Calculated properties

Task: estimate the hybrid DFT (HSE06) result for GaBF4 in I-42m.
Answer: theoretical VBM–CBM gap 6.25 eV

Task: estimate the r2SCAN+U+rVV10 result for monoclinic PbCo2Cl6 in C2/m.
Answer: m_h* at 22° from [101] 4.0 mₑ, hole effective mass along b 5.0 mₑ and m_h* at 8° from [10−1] 7.0 mₑ

Q: What does r2SCAN+rVV10 give for orthorhombic KCuThSe3 in Cmcm?
A: The electron effective mass m* is 0.95 mₑ.

Task: estimate the HSEsol result for cubic HgIn4Te3 in P-43m.
Answer: density 5.86 g/cm3 and energy relative to the most stable decomposition products 118 meV per atom

Q: What does DFT (r2SCAN) give for hexagonal SrZnSn in P6_3/mmc?
A: The electric field gradient (EFG) V_zz at strontium nuclei is -0.15 ×10²¹ V/m², the Sr quadrupolar asymmetry parameter η_Q is 0.00, the magnitude of the Sr quadrupole coupling constant is 1.13 MHz, the highest-frequency Sr NQR line is 0.188 MHz, the electric field gradient (EFG) V_zz at zinc nuclei is 9.96 ×10²¹ V/m² and the Zn quadrupolar asymmetry parameter η_Q is 0.00.

Task: estimate the r2SCAN+rVV10 with HSE06 band edges result for monoclinic MgMoO4(110)/tetragonal LaOF(100).
Answer: valence band offset ΔE_v (positive if lower in LaOF) -0.851 eV and conduction band offset ΔE_c (positive if lower in LaOF) -2.13 eV

Task: estimate the hybrid DFT (HSE06) result for dimorphite (As4S3) in Pnma.
Answer: theoretical direct gap E_g^dir 2.71 eV

Q: What does DFT (r2SCAN) give for tetragonal TaNi4Zn3 in P4/mmm?
A: The (ρλ)_max (worst transport axis) is 10.5 ×10⁻¹⁶ Ω m².

Task: estimate the r2SCAN+U+rVV10 result for monoclinic Rb3K3FeBr8 in C2/m.
Answer: electron effective mass along a direction 2° from [001] 22 mₑ

Q: What does DFT (r2SCAN) give for β-La2WO6?
A: The B/G is 2.77, the longitudinal elastic wave velocity (v_l) is 5.10 km s⁻¹, the speed of sound (transverse waves) is 2.52 km s⁻¹, the Debye sound velocity v_D is 2.83 km s⁻¹, the Debye temperature is 350 K and the lower limit of lattice thermal conductivity is 0.98 W m-1 K-1.

Task: estimate the DFT (r2SCAN) result for pyrochlore Nd2Pt2O7.
Answer: elastic shear modulus 88.9 GPa, E-modulus 233 GPa, Poisson's ratio σ 0.31, density 9.26 g/cm3, bulk modulus −V(∂P/∂V) 202 GPa and universal anisotropy index (5G_V/G_R + K_V/K_R − 6) 0.13

Q: What does DFT (r2SCAN) give for tetragonal Mg2B24C in P-4n2?
A: The ν of the strongest IR band is 950 cm^-1, the absolute infrared intensity of the most intense band is 443 km/mol, the total integrated IR intensity is 3597 km/mol and the highest longitudinal-optic (LO) polar mode frequency is 1117 cm^-1.

Q: What does r2SCAN+rVV10 give for orthorhombic HgZnTe2 in Pmn2_1?
A: The electron DOS mass m_de is 0.052 mₑ, the effective density of states in the conduction band at room temperature is 3e+17 per cm³, the energy offset of the second conduction band from the first is 1.41 eV, the hole effective mass is 0.39 mₑ, the DOS effective mass m*_DOS (holes) is 0.84 mₑ and the effective density of states in the valence band at room temperature is 1.9e+19 per cm³.

Task: estimate the DFT (r2SCAN) result for orthorhombic La6RuAu5 in Immm.
Answer: bare conduction-electron plasma energy E_p 3.55 eV, smallest principal Drude plasma energy ħω_p 3.34 eV, first (lowest) plasmon energy 10.85 eV, plasmonic quality factor −ε_1/ε_2 at 633 nm 0.15, solar-weighted absorptance of an optically thick sample 39 % and daylight transmittance of a 10 nm film 27 %

Task: estimate the hybrid DFT (HSE06) result for monoclinic MgZn3S2TeSe in Pm (remark: doubtful: it includes the strain energy of another functional's geometry).
Answer: alloy formation enthalpy from the Pm parent compounds MgZn3S2Te2 and MgZn3S2Se2 -9.739 meV per atom

Q: What does r2SCAN+rVV10 and r2SCAN give for monoclinic UO2(O2)·4H2O in C2/c?
A: The ν of the strongest IR band is 3196 cm^-1, the absolute infrared intensity of the most intense band is 5613 km/mol, the total integrated IR intensity is 20565 km/mol and the highest longitudinal-optic (LO) polar mode frequency is 3554 cm^-1.